Hf3O (space group R-3c) by rev-vdW-DF2 -> cell volume (hexagonal axes, Z = 6) 410.1 Å³
CuInCl4 (space group P2/m) by PBE+D3(BJ) -> volume of the conventional unit cell (6 atoms) 136.9 Å³